| Compound | Symmetry | System | Method | Work function [eV] |
|---|---|---|---|---|
| HfAg3 | Pmmn | (001) surface | DFT-r2SCAN | 4.2 |
| (11-1) ScNb₂O₆ surface | #14 | - | DFT-r2SCAN | 4.4 |